Formula; Symmetry; Case; Method; Remark; Result
HfS3; P21/m; Rh substituting for Hf, 1 in 8; HSE06+D3(BJ); doubtful: it includes the strain energy of another functional's geometry; energy of substitution 5.79 eV
Ag2PdF6; P42/mnm; holes; r2SCAN + spin-orbit coupling; "The undoped crystal's own electrons and holes change the coefficient by 10 μV/K or more up to 10¹⁸ per cm³ at 600 K and up to 10²⁰ at 900 K, and the second set's often at heavier doping and lower temperature too. Those values, of which some even have their sign reversed, hang on the gap, and on giving electrons and holes the same relaxation time. r2SCAN usually makes a gap too narrow; The holes are so heavy that they may hop rather than move in bands, which the calculation assumes"; "Seebeck coefficient (1e+18 cm⁻³ doping, 900 K) -418 μV/K; Seebeck coefficient (1e+20 cm⁻³ doping, 900 K) 483 μV/K; Seebeck coefficient (1e+21 cm⁻³ doping, 900 K) 301 μV/K"
monoclinic Sc6Ge2Te3Se; C2/m; -; DFT (r2SCAN); -; "Ge-site Vzz 0.63 ×10²¹ V/m²; electric field gradient asymmetry η at the germanium nucleus 0.46; absolute value of the nuclear quadrupole coupling constant of germanium 2.97 MHz; maximum germanium nuclear quadrupole resonance (NQR) frequency 0.486 MHz; Se-site Vzz -1.49 ×10²¹ V/m²; electric field gradient asymmetry η at the selenium nucleus 0.40"
rhombohedral barium tin sulfide (BaSnS3); R-3c; -; PBEsol+D3; -; minimum optical phonon frequency ω_min at the Γ point (imaginary modes negative) -39.51 cm⁻¹
monoclinic MoInO4F; C2/m; conduction-band electrons; r2SCAN + spin-orbit coupling; -; "largest ratio of power factor to scattering time at 300 K 11 ×10¹⁰ W/(m K² s); largest ratio of power factor to scattering time at 600 K 18 ×10¹⁰ W/(m K² s); largest ratio of power factor to scattering time at 900 K 20 ×10¹⁰ W/(m K² s)"
Ni3Cu2Si2; R-3m; -; DFT (r2SCAN); -; "unscreened Drude ħω_p 5.70 eV; lowest bare plasma energy over all polarisations 4.30 eV; first (lowest) plasmon energy 17.94 eV; plasmonic FOM (−Re ε/Im ε) at 633 nm 0.14; solar absorptivity of the opaque material 39 %; visible transmittance T_vis at a film thickness of 10 nm 33 %"
Ba2Au7Sn; P-4m2; -; DFT (r2SCAN); -; "CIELAB lightness L* 80; a* -2; CIE b* 11; C* (CIELAB color) 11"
beta-Mg3As2; P-3m1; -; DFT (r2SCAN); -; "elastic constant C11 109 GPa; elastic constant C12 50.1 GPa; elastic constant C13 27.8 GPa; elastic constant C33 102 GPa; elastic constant C44 27.0 GPa; elastic constant C14 -15.6 GPa"
tetragonal cerium platinum silicide (CePtSi); I4_1md; -; DFT (r2SCAN); -; magnetization M 0.00 μB/atom
tetragonal thorium ruthenium antimonide (ThRuSb2); P4/nmm; -; DFT (r2SCAN); -; heat of formation -0.73 eV per atom
tetragonal barium copper bismuth arsenide (BaCuBiAs); P4/nmm; -; r2SCAN+rVV10; -; worst-axis resistivity scaling figure of merit ρ0 × λ 420 ×10⁻¹⁶ Ω m²
K2HgZnBr6; R3; -; r2SCAN+rVV10 shifted to the HSE06 gap; -; "long-wavelength index of refraction 1.86; electronic contribution to the dielectric constant 3.47; refractive index at 589 nm 1.94; optical birefringence (λ → ∞) 0.179; birefringence at a wavelength of 589 nm 0.216; Abbe number Vd 14"
cubic rubidium lead nickel chloride (Rb2PbNiCl6); Fm-3m; -; r2SCAN+U+rVV10; -; calculated energy gap 2.58 eV
SrIn2P2; P63/mmc; -; DFT (PBEsol); -; heat of formation -0.62 eV per atom
hexagonal zirconium niobium ruthenium carbide (ZrNbRuC); P6_3mc; -; DFT (r2SCAN); -; room-temperature resistivity 67.4 uOhm cm
tellurobismuthite (Bi2Te3); -; Pb incorporated on the Bi sublattice; hybrid DFT (HSE06); -; "E(0/-) - E_VBM 0.00 eV; E_CBM - E(0/-) 0.87 eV"